At the MACE-MPA-0 (machine-learned potential) level, AlTaO4 in No. 119 shows a cell volume (12 atoms) of 141.6 Å³ and a volume per atom of 11.80 Å³. According to r2SCAN+U, MnFe2O4 in Imma has a cell volume of 316.4 Å³ and a number of formula units Z of 4. At the DFT-r2SCAN level, BaAg2Al in No. 63 shows a cell volume (Z = 4) of 417.9 Å³ and a volume per atom of 26.12 Å³. According to SevenNet-l3i5 (machine-learned potential), B1 LuN has a cell volume (8 atoms) of 107.5 Å³. According to DFT-r2SCAN, Ba5Ga6O14 in Cmc21 has a cell volume of 1621 Å³ and a number of atoms in the cell of 100. According to r2SCAN+rVV10, Fr2AuAs in No. 63 has a cell volume of 597.8 Å³ and a number of atoms in the cell of 16. According to optPBE-vdW, Hf3B2N in No. 164 has a cell volume (Z = 1) of 79.90 Å³. At the DFT-PBEsol level, TaNb2Au6Pb3 in No. 65 shows a cell volume (Z = 2) of 475.3 Å³ and a volume per atom of 19.80 Å³. According to GFN1-xTB (tight binding), Ag7Pb in Fm-3m has a cell volume (Z = 4) of 620.2 Å³ and a volume per atom of 19.38 Å³. At the r2SCAN+rVV10 level, Sc5PTe4 in No. 166 shows a cell volume (hexagonal axes) of 713.4 Å³ and a number of formula units Z of 3. According to DFT-HSE06, KAgC2 in No. 131 has a cell volume (Z = 2) of 210.0 Å³ and a volume per atom of 26.25 Å³. At the HSEsol level, AgInBr2 in No. 63 shows a cell volume (Z = 4) of 491.2 Å³. According to DFT-PBEsol, Mg2Hf2ZrTiO10 in Cm has a cell volume of 406.7 Å³ and a number of formula units Z of 2. At the MACE-MPA-0 (machine-learned potential) level, Ag2Ni3Sn2 in No. 12 shows a cell volume of 247.5 Å³, a number of formula units Z of 2 and a volume per atom of 17.68 Å³. According to DFT-r2SCAN, BiMoO4 in No. 63 has a cell volume of 325.0 Å³ and a number of formula units Z of 4. At the DFT-r2SCAN level, Ta2Fe4AlSi in No. 123 shows a cell volume (Z = 1) of 100.7 Å³ and a volume per atom of 12.59 Å³. At the TM level, La3PtPd8 in No. 166 shows a cell volume (hexagonal axes, 36 atoms) of 679.1 Å³. At the r2SCAN+rVV10 level, AgInTe2 in No. 33 shows a cell volume (16 atoms) of 535.2 Å³. At the DFT-r2SCAN level, Cs2ZnGe3Te8 in No. 19 shows a cell volume of 2142 Å³, a number of formula units Z of 4 and a volume per atom of 38.25 Å³. According to SevenNet-l3i5 (machine-learned potential), YLaNi4Ga2 in No. 187 has a cell volume of 139.8 Å³ and a number of formula units Z of 1. At the PET-OMat-S (machine-learned potential) level, MoWC2 in No. 194 shows a cell volume of 84.27 Å³ and a number of formula units Z of 2. According to DFT-PBE, Fe3CoPdCu in No. 38 has a cell volume of 148.5 Å³ and a number of formula units Z of 2. At the DFT-r2SCAN level, ordered Ba0.5Sr0.5Ni2 in No. 71 shows a cell volume of 248.2 Å³ and a number of atoms in the cell of 12. According to DFT-PBE, KNbH3 in No. 221 has a cell volume of 63.01 Å³ and a number of atoms in the cell of 5.